Calculated properties

Within r2SCAN, MgCN2 (R-3m, #166) (uniaxially strained by +2% along [0001]) is found to have a ⟨ε⊥⟩ of -0.536 %. Within PBEsol, SnMg2F6 (P-62m) (+1% uniaxial strain along [0001]) is found to have a ⟨ε⊥⟩ of -0.249 %. HgGeBi2 (I-42d, #122) (uniaxially strained by +0.8% along [110]) was studied in r2SCAN, where its ⟨ε⊥⟩ equals -0.278 %.